DFT results

When SrYCuTe₃ in Cmcm is calculated with r2SCAN+SOC (remark: The undoped crystal's own electrons and holes change the coefficient by 10 μV/K or more up to 10¹⁹ per cm³ at 900 K, and the second set's often at heavier doping and lower temperature too. Those values hang on the gap, and on giving electrons and holes the same relaxation time. r2SCAN usually makes a gap too narrow. HSE06 gives these bands a gap of 0.97 eV), the Seebeck coefficient α at 600 K without doping is 3 μV K⁻¹ and the Seebeck coefficient α at 900 K without doping is -19 μV K⁻¹.
When Zn₂GeSiP₄ in I-4 is calculated with r2SCAN+SOC, the Seebeck coefficient α at 900 K without doping is 152 μV K⁻¹.
When Na₂AuSb in Cmcm is calculated with r2SCAN+SOC (remark: The undoped crystal's own electrons and holes change the coefficient by 10 μV/K or more up to 10¹⁹ per cm³ at 600 K and up to 10¹⁹ at 900 K, and the second set's often at heavier doping and lower temperature too. Those values, of which some even have their sign reversed, hang on the gap, and on giving electrons and holes the same relaxation time. r2SCAN usually makes a gap too narrow. HSE06 gives these bands a gap of 0.53 eV), the intrinsic S_cc(300 K) is 46 μV K⁻¹, the intrinsic S_cc(600 K) is -1 μV K⁻¹ and the intrinsic S_cc(900 K) is -38 μV K⁻¹.
When Ag2Cr2O7 in P-1 is calculated with r2SCAN+SOC (remark: The undoped crystal's own electrons and holes change the coefficient by 10 μV/K or more up to 10¹⁸ per cm³ at 900 K, and the second set's often at heavier doping and lower temperature too. Those values hang on the gap, and on giving electrons and holes the same relaxation time. r2SCAN usually makes a gap too narrow. HSE06 gives these bands a gap of 2.42 eV), the thermopower S (undoped, best-conducting direction, 900 K) is 233 μV K⁻¹, the intrinsic Seebeck coefficient along the second most conductive axis at 900 K is 80 μV K⁻¹ and the Seebeck coeff. (intrinsic, 3rd most conductive direction, 900 K) is -381 μV K⁻¹.
When Hf₂TeS₆ in C2/m is calculated with r2SCAN+SOC (remark: The undoped crystal's own electrons and holes change the coefficient by 10 μV/K or more up to 10¹⁸ per cm³ at 900 K, and the second set's often at heavier doping and lower temperature too. Those values hang on the gap, and on giving electrons and holes the same relaxation time. r2SCAN usually makes a gap too narrow. HSE06 gives these bands a gap of 1.75 eV), the Seebeck coefficient α at 900 K without doping is -279 μV K⁻¹.
When tetradymite-type Bi₂Te₂Se in R-3m is calculated with HSE06+SOC, the intrinsic Seebeck coefficient along the a axis at 300 K is -100 μV K⁻¹, the intrinsic Seebeck coefficient along the a axis at 600 K is -64 μV K⁻¹, the intrinsic Seebeck coefficient along the a axis at 900 K is -52 μV K⁻¹, the intrinsic S_cc(300 K) is 397 μV K⁻¹, the intrinsic S_cc(600 K) is 310 μV K⁻¹ and the intrinsic S_cc(900 K) is 273 μV K⁻¹.
When InSbS₄ in P2/m is calculated with HSE06+SOC, the Seebeck coefficient α at 600 K without doping is -208 μV K⁻¹ and the Seebeck coefficient α at 900 K without doping is -251 μV K⁻¹.
We ran HSE06+SOC on CuCdGaS₃ in Cm and found that its thermopower S (undoped, best-conducting direction, 900 K) is -176 μV K⁻¹, its intrinsic Seebeck coefficient along the second most conductive axis at 900 K is -645 μV K⁻¹ and its Seebeck coeff. (intrinsic, 3rd most conductive direction, 900 K) is -825 μV K⁻¹.
When ZnSnAs2 in P-4m2 is calculated with r2SCAN+SOC (remark: The undoped crystal's own electrons and holes change the coefficient by 10 μV/K or more up to 10¹⁸ per cm³ at 300 K, up to 10¹⁹ at 600 K and up to 10²⁰ at 900 K, and the second set's often at heavier doping and lower temperature too. Those values, of which some even have their sign reversed, hang on the gap, and on giving electrons and holes the same relaxation time. r2SCAN usually makes a gap too narrow. HSE06 gives these bands a gap of 0.42 eV), the intrinsic Seebeck coefficient along the a axis at 300 K is -166 μV K⁻¹, the intrinsic Seebeck coefficient along the a axis at 600 K is -139 μV K⁻¹, the intrinsic Seebeck coefficient along the a axis at 900 K is -114 μV K⁻¹, the intrinsic S_cc(300 K) is -156 μV K⁻¹, the intrinsic S_cc(600 K) is -129 μV K⁻¹ and the intrinsic S_cc(900 K) is -87 μV K⁻¹.
We ran HSE06+SOC on TlScS₂ in P6₃/mmc and found that its Seebeck coefficient α at 900 K without doping is 387 μV K⁻¹.
When PdO2 in Pnnm is calculated with r2SCAN+SOC (remark: The undoped crystal's own electrons and holes change the coefficient by 10 μV/K or more up to 10²⁰ per cm³ at 600 K and up to 10²¹ at 900 K, and the second set's often at heavier doping and lower temperature too. Those values, of which some even have their sign reversed, hang on the gap, and on giving electrons and holes the same relaxation time. r2SCAN usually makes a gap too narrow. HSE06 gives these bands a gap of 1.41 eV), the intrinsic S_cc(300 K) is -128 μV K⁻¹, the intrinsic S_cc(600 K) is -134 μV K⁻¹ and the intrinsic S_cc(900 K) is -146 μV K⁻¹.
We ran r2SCAN+SOC on tantalum nickel sulfide (Ta₂NiS₅) in Cmcm (remark: The undoped crystal's own electrons and holes change the coefficient by 10 μV/K or more up to 10²⁰ per cm³ at 300 K, up to 10²⁰ at 600 K and up to 10²¹ at 900 K, and the second set's often at heavier doping and lower temperature too. Those values, of which some even have their sign reversed, hang on the gap, and on giving electrons and holes the same relaxation time. r2SCAN usually makes a gap too narrow. HSE06 gives these bands a gap of 0.46 eV) and found that its intrinsic Seebeck coefficient along the a axis at 300 K is -28 μV K⁻¹, its intrinsic Seebeck coefficient along the a axis at 600 K is -39 μV K⁻¹, its intrinsic Seebeck coefficient along the a axis at 900 K is -58 μV K⁻¹, its intrinsic b-axis thermopower at 300 K is -160 μV K⁻¹, its intrinsic b-axis thermopower at 600 K is -144 μV K⁻¹ and its intrinsic b-axis thermopower at 900 K is -82 μV K⁻¹.
When MgGaAlTe4 in I-4 is calculated with HSE06+SOC, the Seebeck coefficient α at 900 K without doping is -361 μV K⁻¹.
We ran r2SCAN+SOC on Tl3BSe3 in P21/m (remark: The undoped crystal's own electrons and holes change the coefficient by 10 μV/K or more up to 10¹⁸ per cm³ at 900 K, and the second set's often at heavier doping and lower temperature too. Those values hang on the gap, and on giving electrons and holes the same relaxation time. r2SCAN usually makes a gap too narrow. HSE06 gives these bands a gap of 1.10 eV) and found that its thermopower S (undoped, best-conducting direction, 600 K) is -267 μV K⁻¹, its thermopower S (undoped, best-conducting direction, 900 K) is -245 μV K⁻¹, its intrinsic Seebeck coefficient along the second most conductive axis at 600 K is 259 μV K⁻¹, its intrinsic Seebeck coefficient along the second most conductive axis at 900 K is 154 μV K⁻¹, its Seebeck coeff. (intrinsic, 3rd most conductive direction, 600 K) is -415 μV K⁻¹ and its Seebeck coeff. (intrinsic, 3rd most conductive direction, 900 K) is -282 μV K⁻¹.
When Sr₂SnSbP in P2₁/m is calculated with r2SCAN+SOC (remark: The undoped crystal's own electrons and holes change the coefficient by 10 μV/K or more up to 10¹⁸ per cm³ at 600 K and up to 10¹⁹ at 900 K, and the second set's often at heavier doping and lower temperature too. Those values, of which some even have their sign reversed, hang on the gap, and on giving electrons and holes the same relaxation time. r2SCAN usually makes a gap too narrow. HSE06 gives these bands a gap of 0.83 eV), the Seebeck coefficient α at 600 K without doping is -426 μV K⁻¹ and the Seebeck coefficient α at 900 K without doping is -302 μV K⁻¹.
When Al2BiAs in I-42d is calculated with HSE06+SOC, the intrinsic Seebeck coefficient along the a axis at 600 K is -518 μV K⁻¹, the intrinsic Seebeck coefficient along the a axis at 900 K is -327 μV K⁻¹, the intrinsic S_cc(600 K) is -306 μV K⁻¹ and the intrinsic S_cc(900 K) is -141 μV K⁻¹.
We ran r2SCAN+SOC on Cd₂SeS in P3m1 and found that its Seebeck coefficient α at 600 K without doping is -747 μV K⁻¹ and its Seebeck coefficient α at 900 K without doping is -504 μV K⁻¹.
When ScSi4B18C in C2/m is calculated with r2SCAN+SOC (remark: The undoped crystal's own electrons and holes change the coefficient by 10 μV/K or more up to 10¹⁸ per cm³ at 900 K, and the second set's often at heavier doping and lower temperature too. Those values hang on the gap, and on giving electrons and holes the same relaxation time. r2SCAN usually makes a gap too narrow), the Seebeck coefficient α at 600 K without doping is 180 μV K⁻¹ and the Seebeck coefficient α at 900 K without doping is 142 μV K⁻¹.
When Zr₂Ru₃Sb₂ in R3m is calculated with r2SCAN+SOC (remark: The undoped crystal's own electrons and holes change the coefficient by 10 μV/K or more up to 10¹⁸ per cm³ at 600 K and up to 10¹⁹ at 900 K, and the second set's often at heavier doping and lower temperature too. Those values hang on the gap, and on giving electrons and holes the same relaxation time. HSE06 gives these bands a gap of 1.15 eV), the intrinsic Seebeck coefficient along the a axis at 600 K is 530 μV K⁻¹, the intrinsic Seebeck coefficient along the a axis at 900 K is 386 μV K⁻¹, the intrinsic S_cc(600 K) is 433 μV K⁻¹ and the intrinsic S_cc(900 K) is 310 μV K⁻¹.
When AgSnSbS4 in Imma is calculated with r2SCAN+SOC (remark: The undoped crystal's own electrons and holes change the coefficient by 10 μV/K or more up to 10²⁰ per cm³ at 300 K, up to 10²⁰ at 600 K and up to 10²¹ at 900 K, and the second set's often at heavier doping and lower temperature too. Those values, of which some even have their sign reversed, hang on the gap, and on giving electrons and holes the same relaxation time. r2SCAN usually makes a gap too narrow. HSE06 gives these bands a gap of 0.43 eV), the Seebeck coefficient α at 300 K without doping is -56 μV K⁻¹, the Seebeck coefficient α at 600 K without doping is -61 μV K⁻¹ and the Seebeck coefficient α at 900 K without doping is -65 μV K⁻¹.
When Rb₂As₃ in Fmmm is calculated with r2SCAN+SOC (remark: The undoped crystal's own electrons and holes change the coefficient by 10 μV/K or more up to 10¹⁸ per cm³ at 600 K and up to 10¹⁹ at 900 K, and the second set's often at heavier doping and lower temperature too. Those values hang on the gap, and on giving electrons and holes the same relaxation time. r2SCAN usually makes a gap too narrow. HSE06 gives these bands a gap of 0.93 eV), the intrinsic Seebeck coefficient along the a axis at 600 K is 76 μV K⁻¹, the intrinsic Seebeck coefficient along the a axis at 900 K is 47 μV K⁻¹, the intrinsic b-axis thermopower at 600 K is 443 μV K⁻¹, the intrinsic b-axis thermopower at 900 K is 344 μV K⁻¹, the intrinsic S_cc(600 K) is -296 μV K⁻¹ and the intrinsic S_cc(900 K) is -199 μV K⁻¹.
When MgHg4Te5 in I-4m2 is calculated with HSE06+SOC, the intrinsic Seebeck coefficient along the a axis at 300 K is -308 μV K⁻¹, the intrinsic Seebeck coefficient along the a axis at 600 K is -158 μV K⁻¹, the intrinsic Seebeck coefficient along the a axis at 900 K is -115 μV K⁻¹, the intrinsic S_cc(300 K) is -311 μV K⁻¹, the intrinsic S_cc(600 K) is -182 μV K⁻¹ and the intrinsic S_cc(900 K) is -151 μV K⁻¹.